Calculated properties

The (110) face of tetragonal MgSc3Ru2 in P4/mmm (4.5 Å film) was studied in r²SCAN+D3(BJ)-ATM, where its computed VBM–CBM gap equals 0.0 eV. monoclinic K3Y2PuS6 in C2/m was studied in r²SCAN+rVV10, where its 3p orbital population per S atom (occupied states) equals 4.9 and its occupied S 3p band center relative to the valence band maximum equals -2.78 eV. Within DFT-r2SCAN, monoclinic Ca4Pt2Zn3 in C2/m is found to have a shear elastic modulus of 22.8 GPa, a tensile modulus of 58.8 GPa, a ν of 0.29, a density of 5.83 g cm⁻³, a bulk modulus of 45.2 GPa and an AU of 0.67. monoclinic Mn2NiPt8 in C2/m was studied in DFT-r2SCAN, where its orbital-resolved DOS at EF for Mn 3d (eV⁻¹ per Mn atom) equals 0.22, its orbital-resolved DOS at EF for Ni 3d (eV⁻¹ per Ni atom) equals 1.16 and its orbital-resolved DOS at EF for Pt 5d (eV⁻¹ per Pt atom) equals 0.80. Within r²SCAN+rVV10, tetragonal Rb2AmCl6 in I4/m is found to have a computed VBM–CBM gap of 0.6 eV. C4H2Cl2N2 in P21/c was studied in r²SCAN+rVV10, where its second-order elastic constant C46 equals 3.5 GPa. In5AlP5As in P3m1 was studied in GW (G0W0@r²SCAN), where its computed VBM–CBM gap equals 1.2 eV. monoclinic Sr4AsI5 in C2/m was studied in r²SCAN+SOC, where its band gap Eg including spin-orbit coupling (r2SCAN) equals 2.19 eV. Within r²SCAN and HSE06, LiCa3RuO6 in R-3c is found to have an optical permittivity ε_opt of 4.41, an ionic contribution to the dielectric constant of 11.9, an optical index n of 2.10, a birefringence of 0.015, a below-gap reflectance of 0.126 and an electronic polarizability volume of 16.7 Å³ per formula unit. Within MACE-MPA-0 (machine-learned potential), cubic MnNi7 in Fm-3m (-1.5% biaxial strain in the (001) plane) is found to have a lowest optical phonon frequency at Γ (imaginary shown as negative) of 121.0 cm-1. Within DFT-r2SCAN, ScInF6 in R-3 is found to have a closest Sc–F contact distance of 2.02 Å and a closest In–F contact distance of 2.07 Å. tetragonal Ti3WCu2 in P4/mmm was studied in DFT-r2SCAN, where its E_form equals 0.0 eV per atom. Within DFT-r2SCAN, Cr2RuRh in Cm is found to have a V/N of 14 Å³ per atom. alpha-NaAlO2 in R-3m was studied in DFT-HSE06, where its E_form equals -2.6 eV per atom. Experiment gives NaAlO2 (Pna21) a formation enthalpy of -273 kcal/mol (298 K). tetragonal ZnInGaSe4 in I-4 was studied in r²SCAN+rVV10, where its avg. on-site spring constant k of Zn equals 94 N/m, its avg. on-site spring constant k of In equals 147 N/m, its avg. on-site spring constant k of Ga equals 156 N/m and its avg. on-site spring constant k of Se equals 129 N/m. hexagonal BaCuP in P63/mmc was studied in DFT-r2SCAN, where its 5p orbital population per Ba atom (occupied states) equals 6.0, its centre of gravity of the occupied Ba 5p states with respect to the Fermi energy equals -13.71 eV, its 3d orbital population per Cu atom (occupied states) equals 9.8, its centre of gravity of the occupied Cu 3d states with respect to the Fermi energy equals -3.06 eV, its 3p orbital population per P atom (occupied states) equals 4.7 and its centre of gravity of the occupied P 3p states with respect to the Fermi energy equals -2.72 eV. monoclinic K3NaPu2O6 in C2/m was studied in DFT-r2SCAN, where its energy above the hull (EAH) equals 0.0 meV per atom, its E_coh per atom equals 4.84 eV per atom, its density equals 6.12 g cm⁻³ and its heat of formation with spin-orbit effects included equals -2.600 eV per atom. monoclinic Ag2NiMnO4 in P2/c was studied in r²SCAN+U, where its net spin moment equals 0.0 Bohr magnetons per atom. Within r²SCAN+rVV10, tetragonal ZrP2S8 in P-4n2 is found to have an electron mass m* in the basal (ab) plane of 9.8 m_0 and a c-axis electron effective mass of 0.93 m_0. perovskite SrCeO3 was studied in DFT-PBEsol, where its shear elastic modulus equals 53 GPa and its tensile modulus equals 139 GPa. Within DFT-r2SCAN, orthorhombic V12Al3Ge in Pmmm is found to have an orbital-resolved DOS at EF for V 3d (eV⁻¹ per V atom) of 1.21, an orbital-resolved DOS at EF for Al 3p (eV⁻¹ per Al atom) of 0.29, an orbital-resolved DOS at EF for Ge 4s (eV⁻¹ per Ge atom) of 0.016 and an orbital-resolved DOS at EF for Ge 4p (eV⁻¹ per Ge atom) of 0.15. A two-dimensional (2D) nanosheet of rhombohedral Bi2S2Te in R3m (1 layer) was studied in HSE06+D3, where its cleavage energy equals 0.3 J/m2. The (101) surface of Ti2Pt2AlSb in I-42d (ending in half a plane of Pt over TiSb) was studied in DFT-r2SCAN, where its γ_surf equals 1.9 J/m2. triclinic AgZnF5 in P-1 was studied in DFT-r2SCAN, where its hole mass 8° off [10−1] equals 2.0 m_0, its hole effective mass at 16° from the normal to the ac plane equals 2.9 m_0 and its hole mass 23° off [1−11] equals 14 m_0.